r2SCAN+DMFT at 600 K with a fixed double counting run on ReMnRh6 [P4/mmm] finished: relative DMFT spectral weight of the magnetic ions at the poorer gap edge (taken as 0 for no gap or a gap set by a wide band) = 0.00 %, DMFT average long-lived local moment per Mn atom = 3.68 μ_B
r²SCAN run on Ca2Ag5Al5 [Pmmm] finished: V/N = 19 Å3/atom
r²SCAN run on Nb5Rh4Ir [P4/mmm] finished: 400–700 nm absorption cross section per volume of a sphere in water in the small-particle limit = 9.4 μm²/μm³, 700–1350 nm absorption cross section per volume of a sphere in water in the small-particle limit = 5.2 μm²/μm³
r2SCAN+U run on Sr2SmCu2NbO8 [I4/mcm] finished: V_zz(Sr) = 1.39 ×10²¹ V/m², strontium electric field gradient (EFG) asymmetry parameter = 0.30, magnitude of the Sr quadrupole coupling constant = 10.2 MHz, highest Sr NQR frequency = 1.69 MHz, V_zz(Cu) = -12.1 ×10²¹ V/m², copper electric field gradient (EFG) asymmetry parameter = 0.00
r2SCAN+rVV10 run on ordered TiTe1.5Se0.5 [Pm] finished: 400–700 nm absorption cross section per volume of a sphere in water in the small-particle limit = 14 μm²/μm³, 700–1350 nm absorption cross section per volume of a sphere in water in the small-particle limit = 6.4 μm²/μm³
HSE06 run on orthorhombic Bi2Se3 [Pnma], (101)-oriented surface, terminated by Se over Se, from the bulk band edges finished: surface ionization energy = 6.2 eV
r2SCAN+U run on Tl2NiInF6 [Fm-3m] finished: V/N = 16 Å3/atom
GGA-PBEsol run on Zr5SnSi2 [I4/mcm] finished: theoretical band gap E_g = 0.0 eV